{"compound": "Cu3Bi6S10I", "space_group": "Pnma", "method": "PBEsol", "volume of the conventional unit cell (Z = 4) [Å³]": 1852}
{"compound": "In2PBi", "space_group": "I-42d", "method": "MS0", "volume of the conventional unit cell [Å³]": 500.3, "number of formula units Z": 4}
{"compound": "V2SrO5", "space_group": "Pmmn", "method": "r2SCAN+rVV10", "volume of the conventional unit cell [Å³]": 206.7, "number of formula units Z": 2}
{"compound": "NiTlCs2F6", "space_group": "Fm-3m", "method": "PET-OMat-S (machine-learned potential)", "volume of the conventional unit cell (40 atoms) [Å³]": 732.3}